Computed values

At the r²SCAN with spin–orbit coupling level, orthorhombic FeNiB (Pnma) shows a magnetization due to electron spin of 1.21 T.
According to r²SCAN, Mg2RhIn (P63/mmc) has a lightness (L*) of 79, an a* value of -7, a b* coordinate in CIELAB colour space of 8 and a CIELAB chroma C* of 11.
According to r²SCAN+U, orthorhombic ZnCo3F8 (C222) has a separation of the two highest valence bands in the VBM spin channel of 0.03 eV and an energy separation between the spin-up and spin-down valence-band maxima of 0.13 eV.
At the r²SCAN+rVV10 level, monoclinic C3H6O (P21/c) (at a pressure of 6 GPa) (remark: doubtful) shows a direction-averaged hole mass mh (harmonic mean) of 3.470 m₀.
At the r²SCAN+U level, triclinic Ca2Mo3O8 (P-1) (T = 600 K) shows an ω at 50% κph accumulation (100 nm grains) of 83 1/cm and an ω at 90% κph accumulation (100 nm grains) of 241 1/cm.
At the r²SCAN+rVV10 level, triclinic C10H8N2O4S (P-1) shows an E_f of -0.30 eV atom⁻¹.
At the r²SCAN level, trigonal KCdAu3(CN)6 (P312) shows an ab-plane effective electron mass of 0.28 m₀ and an electron m* (∥ c) of 2.3 m₀.
At the r²SCAN level, orthorhombic EuAl2S4 (Fddd) shows an E_f of -1.67 eV atom⁻¹.
At the r²SCAN+rVV10 level, TiN(001) on BeO(11−20) (wurtzite structure) shows an interfacial distance of 2.75 Å.
Measurements on Bi2Se3 (tetradymite type, R-3m) find a band gap of 0.28 eV. At the HSE06+D3(BJ) level, orthorhombic Bi2Se3 shows a calculated bandgap of 1.40 eV.
According to r²SCAN, tetragonal Sr15Ca4Mg (P4/mmm) has an average volume per atom of 51.7 Å3/atom.
At the SG4 level, rhombohedral Sn2Ge5Se7 (R-3m) (remark: doubtful: it includes the strain energy of another functional's geometry) shows an E_f of -0.30 eV atom⁻¹.
At the r²SCAN+SOC level, triclinic MnC18N5H16O4 (P-1) (ε_[001] = +4.5%, uniaxial) shows a highest spin magnetic moment among all atomic sites of 3.647 μB and a largest orbital moment magnitude on any atom of 0.016 μB.
According to r²SCAN, orthorhombic Ru3AlGe2 (Cmmm) has a Vzz at the Al nucleus of -0.81 ×10²¹ V/m², an Al quadrupolar asymmetry parameter ηQ of 0.75, a magnitude of the Al quadrupole coupling constant of 2.86 MHz, a highest zero-field quadrupole resonance frequency of the Al nuclei of 0.790 MHz, a Vzz at the Ge nucleus of 1.38 ×10²¹ V/m² and a Ge quadrupolar asymmetry parameter ηQ of 0.03.
According to r²SCAN, In on Ga's site next to a vacancy of As in zinc-blende GaAs (F-43m) (remark: v_As can rearrange into a lower defect) has a pair binding energy ((In_{Ga}-Vac_{As})⁺¹ from In_{Ga}⁰ + Vac_{As}⁺¹, positive means attraction) of 0.64 eV and a pair binding energy ((In_{Ga}-Vac_{As})⁻¹ from In_{Ga}⁰ + Vac_{As}⁻¹, positive means attraction) of 0.53 eV.
At the r²SCAN+rVV10 level, a 2D sheet of monoclinic SnFBr (P21/m) (2 ML) shows a cleavage energy Ecl of 0.35 J m-2.
At the r²SCAN level, a random solid solution of Zr3.75Y1.25Si3 (P63/mcm) shows a ΔH_mix of 60.8 meV/atom, a regular-solution interaction parameter of 0.519 eV per shared site, a mass per unit volume of 5.46 g/cc and a V/V_Vegard − 1 of -0.7 %.
According to HSE03, B2 ScAu has a DOS within ~0.4 eV of EF of 0.551 states/eV per atom.
At the r²SCAN level, triclinic Ni7PtSi8 (P-1) (T = 600 K) shows an ω at 50% κph accumulation (100 nm grains) of 64 1/cm and an ω at 90% κph accumulation (100 nm grains) of 137 1/cm.
Experimentally, unstrained SiO2 (phase not stated) has a band gap of 9.0 eV (indirect). At the LMBJ level, beta-cristobalite SiO2 (I-42d) (+1.5% biaxial strain in the (110) plane) shows a calculated bandgap of 9.39 eV.
According to HSE06, the (103) face of tetragonal Bi2O2Te (I4/mmm) (top layer O, then Bi, from the bulk band edges) has a surface electron affinity (EA) of 4.15 eV.
At the r²SCAN with HSE06's shift level, a-S0.38Sb0.33As0.29 (remark: a learned potential made the glass) shows a refractive index at 1550 nm of 3.387.
At the r²SCAN+rVV10 with HSE06 band edges level, the point defect H_{i} in tetragonal AgCd2InS4 (I-42m) (remark: further charges may be stable) shows a (+1/−1) level relative to the valence band maximum of 1.70 eV and a (+1/−1) level's depth below the conduction band minimum of 0.06 eV.
According to r²SCAN, LaNi2 (I41/amd) has a magnitude of the Ni quadrupole coupling constant of 4.75 MHz and a highest zero-field quadrupole resonance frequency of the Ni nuclei of 2.38 MHz.